Calculated properties

Crystal  Symmetry  System  Method  Remark  (1+/0) thermodynamic transition level above the valence band edge [eV]  (1+/0) thermodynamic transition level below the conduction band edge [eV]
AuK₅P₂  #194  Er(Au) defect  HSE06  4f levels left out  0.55  0.68
CdAg₂SiTe₄  #121  Cd(Ag) defect  r²SCAN+rVV10 with HSE06 band edges  -  1.10  0.01